Simulation summary

Crystal & Space group & Method & Remark & Net magnetic moment [μB/formula unit] \\
\hline
BaNi2TiO6 & P1 & r2SCAN+U & the magnetic order is undecided & 0.00 \\